First-principles data

formula & symmetry & method & isochoric specific heat capacity (298 K) [J/(g K)] \\
\hline
Sr$_4$SbAsO & I4mm & r²SCAN+rVV10 & 0.294 \\
BaMg2Sb2 & I4/mmm & r²SCAN+rVV10 & 0.276 \\
Cd2SeS & P3m1 & r²SCAN+rVV10 & 0.281 \\
ScSe$_2$ & C2/m & r2SCAN & 0.349 \\
ZnGeN$_2$ & P2$_1$/c & r2SCAN & 0.428 \\
SrBi2Al2O7 & R32 & r2SCAN & 0.334 \\
SrMnO(BO3) & Pnma & r²SCAN+U & 0.549 \\
Sr3P2 & Ia-3 & r²SCAN+rVV10 & 0.365 \\